compound	symmetry	theory	effective mass of electrons [mₑ]
BaCr2S4	Pmmn, No. 59	r2SCAN meta-GGA	2.00
CsRb2KH4	Cmmm	r2SCAN meta-GGA	0.51